Computed values

According to r2SCAN meta-GGA, Mo2WAl9 (space group Fmmm) has a wavenumber of the lowest-lying optical phonon at the Brillouin zone centre (negative if imaginary) of -69.29 1/cm.

At the r²SCAN+D3(BJ)-ATM level, Na7BiO6 (space group R3) shows a wavenumber of the lowest-lying optical phonon at the Brillouin zone centre (negative if imaginary) of 85.42 1/cm, a one-third of the trace of the high-frequency dielectric tensor of 3.204 and a direction-averaged n(0) of 1.790.

At the GGA-PBEsol level, ScAl3N4 (space group Pmn21) shows a piezoelectric coefficient e_33 along the direction of its maximum of 2.23 C m⁻², a d_33,max of 15.8 pC/N, a maximum piezoelectric voltage constant g_33 of 101.7 mV m/N, a maximum shear piezoelectric coefficient of 17.7 pC/N, a hydrostatic piezoelectric coefficient d_h of 3.5 pC/N and a maximum thickness-mode coupling k_t² for longitudinal bulk acoustic waves of 15.6 %.

According to r2SCAN meta-GGA, Ba2Zn3In4Al (space group P-4m2) has a G-modulus of 23.3 GPa, a Young's modulus of 60.2 GPa, a transverse contraction ratio of 0.29, a density of 6.19 g/cm³ and a modulus of hydrostatic compression of 47.8 GPa.

According to r²SCAN+rVV10, a XeF4 (11-1) (P21/c)/MoSe2 (0001) (P63/mmc) junction, fit 2 has a work per unit area to separate the interface into two free surfaces of 0.198 J/m^2, a shortest interatomic distance across the interface of 3.00 Å and an interfacial dipole energy of 0.202 eV.

At the r2SCAN meta-GGA level, Sr2Au4Zn3Si (space group P-4m2) shows a mean Sr Bader volume of 18.8 Å³, a mean Au Bader volume of 26.9 Å³, a mean Zn Bader volume of 15.3 Å³ and a mean Si Bader volume of 17.7 Å³.

According to DFT-LDA, AsSeBr (space group R3m) has a CBM effective mass of 0.35 m_0.

At the r²SCAN with HSE06 band edges level, antisite Bi on the Sr sublattice in SrBiO2Br (space group Cmcm) (under the most favorable growth conditions for the defect) (remark: further charges may be stable) shows a defect formation energy at the valence band maximum (q = +1) of -2.54 eV.

At the r²SCAN+rVV10 level, C8H18Si2 (space group P21/c) shows a stiffness matrix element C11 of 15.5 GPa, a stiffness matrix element C12 of 5.6 GPa, a stiffness matrix element C13 of 7.1 GPa, a stiffness matrix element C22 of 14.1 GPa, a stiffness matrix element C23 of 4.4 GPa and a stiffness matrix element C33 of 14.3 GPa.

According to r²SCAN+rVV10, F-43m AlSb(111)B on P63/mmc MoSe2(0001) has a work per unit area to separate the interface into two free surfaces of 0.40 J/m^2, a shortest interatomic distance across the interface of 2.51 Å and an interfacial dipole energy of 0.36 eV.

At the r2SCAN meta-GGA level, bismuth niobate (space group C2/c) shows a K_0 of 111 GPa.

According to r²SCAN+rVV10, Y6RhTe2 (space group P-62m) has a ρλ along the worst axis of 53.6 ×10⁻¹⁶ Ω m² and a transport spin polarisation of 5 %.

According to r2SCAN meta-GGA, BaY6Si3B6O24F2 (space group P3m1) has a one-dimensional r.m.s. amplitude of vibration of barium atoms at 298 K of 0.081 Å, a one-dimensional r.m.s. amplitude of vibration of yttrium atoms at 298 K of 0.063 Å, a one-dimensional r.m.s. amplitude of vibration of silicon atoms at 298 K of 0.062 Å, a one-dimensional r.m.s. amplitude of vibration of boron atoms at 298 K of 0.066 Å, a one-dimensional r.m.s. amplitude of vibration of oxygen atoms at 298 K of 0.076 Å and a one-dimensional r.m.s. amplitude of vibration of fluorine atoms at 298 K of 0.090 Å.

According to r2SCAN meta-GGA, CrFe7Al4 (space group P-3m1) has an average volume per atom of 12 Å3/atom.

At the r2SCAN meta-GGA level, LaPdSiN (space group P4/nmm) shows an imaginary part of the interband dielectric function at 0.5 eV of 25, an imaginary part of the interband dielectric function at 0.75 eV of 29, an imaginary part of the interband dielectric function at 1 eV of 12, an imaginary part of the interband dielectric function at 1.25 eV of 7.4, an imaginary part of the interband dielectric function at 1.5 eV of 6.2 and an imaginary part of the interband dielectric function at 2 eV of 6.0.

At the r2SCAN meta-GGA level, Ti2VZn (space group P4/mmm) shows a G-modulus of 52.5 GPa, a Young's modulus of 137 GPa, a transverse contraction ratio of 0.31, a density of 5.61 g/cm³, a modulus of hydrostatic compression of 120 GPa and a Ranganathan–Ostoja-Starzewski anisotropy index of 1.9.

At the r2SCAN meta-GGA level, the (011) facet of Nd2US5 (space group Pnma) (terminated by Nd over S) shows a perpendicular relaxation of the outermost neodymium atoms away from the slab's central plane of -0.35 Å.

At the r²SCAN with HSE06 band edges level, Ru at the Zr position in zirconia (space group P42/nmc) (under the most favorable growth conditions for the defect) (remark: further charges may be stable) shows a defect formation energy at the valence band maximum (q = +3) of -3.20 eV, a defect formation energy at the valence band maximum (q = -1) of 5.11 eV, a defect formation energy at the valence band maximum (q = -2) of 9.59 eV and a defect formation energy at the valence band maximum (q = -3) of 13.88 eV.

At the r2SCAN meta-GGA level, SrPdSnGe2 (space group I4mm) shows a G-modulus of 23.6 GPa, a Young's modulus of 64.1 GPa, a transverse contraction ratio of 0.36, a density of 6.71 g/cm³, a modulus of hydrostatic compression of 74.0 GPa and a Ranganathan–Ostoja-Starzewski anisotropy index of 0.15.

According to r²SCAN+rVV10, Ba8Pd3Ag (space group R-3m) has a net magnetization of 0.1 μ_B/atom.

At the HSE06 hybrid DFT level, Zn at the Ga position in Co3GaAl3 (space group R-3m) (substitution level 1/4) (remark: doubtful: it includes the strain energy of another functional's geometry) shows a substitution energy of 0.8 eV.

According to r2SCAN meta-GGA, Nb4GaC2S (space group P-6m2) has a Nb 4d orbital occupancy per atom of 4.1, a mean energy of the filled niobium 4d states measured from the Fermi level of -3.72 eV, a Ga 4s orbital occupancy per atom of 1.1, a mean energy of the filled gallium 4s states measured from the Fermi level of -6.48 eV, a Ga 4p orbital occupancy per atom of 2.1 and a mean energy of the filled gallium 4p states measured from the Fermi level of -2.86 eV.

According to HISS, NaNiCl3 (space group R-3) has a wavenumber of the lowest-lying optical phonon at the Brillouin zone centre (negative if imaginary) of 105.6 1/cm.

According to r²SCAN+rVV10, Fm-3m NaF(100) on Fm-3m Cs2SnCl6(100) has a work per unit area to separate the interface into two free surfaces of 0.135 J/m^2, a shortest interatomic distance across the interface of 2.94 Å and an interfacial dipole energy of 0.131 eV.

At the HSE12 level, Cu4Si (space group I4/m) ([110] axis strained by +1%, remaining dimensions unchanged) shows a calculated energy band gap of 0.0 eV.

According to revTPSS, Na2ZnSnSe4 (space group I-42m) (at 4 GPa) has a CBM effective mass of 0.39 m_0.

According to WC, V4Pt (space group R-3m) has a density of states within about 0.4 eV of the Fermi energy of 1.123 states/eV per atom.

At the r2SCAN meta-GGA level, half-Heusler titanium cobalt antimonide (remark: signs depend on the cell's orientation) shows a lattice-mediated part of the Pockels coefficient r41 of -1.03 pm/V.

According to GGA-PBEsol, NaLiBeGeSe4 (space group I-4) (-0.5% axial strain in the [001] direction) has a direction-averaged hole mass m_h (harmonic mean) of 0.648 m_0, a total energy per atom referenced to zero strain of 0.030 meV/atom and a uniaxial stress σ (positive in tension) of -0.065 GPa.

At the HSEsol level, CuZn2Te2I (space group P3m1) shows a net magnetization of 0.0 μ_B/atom.

According to r2SCAN meta-GGA, Ba2Pd6GeB (space group R-3m) has a K_0 of 98 GPa.

As measured, BaHgSnS4 (β, orthorhombic) has a density of 4.96 g/cm³ (directly measured density). According to r²SCAN+rVV10, BaHgSnS4 (space group Ama2) has an E above hull of 4 meV/atom, a crystal binding energy relative to isolated atoms of 3.72 eV atom⁻¹, a density of 4.97 g/cm³ and a formation energy E_f calculated with spin–orbit coupling (SOC) of -1.046 eV atom⁻¹.